Computed values

1. CrSiF6 (space group P-1, triclinic): r²SCAN+SOC magnetocrystalline anisotropy energy per unit volume 0.77 MJ/m³, magnetic anisotropy ΔE 0.45 meV per magnetic atom, anisotropy field 3.9 T, hardness parameter κ 1.98, BH_max limit 49 kJ/m³, spin contribution to the magnetization 0.50 T
2. La2FeRuSi2 (lanthanum iron ruthenium silicide) (space group P-4m2, tetragonal): r²SCAN+SOC magnetocrystalline anisotropy energy per unit volume -0.25 MJ/m³, magnetic anisotropy ΔE -0.19 meV per magnetic atom